derived from HSE06, and from the study of self-trapping (r2SCAN, with the carrier's self-interaction removed), with any spin-orbit correction predicts that Na15CuSi16O16N16 (space group P1, #1) has a calculated bandgap with any SOC correction, minus the depth of the hole polaron level of 1.77 eV.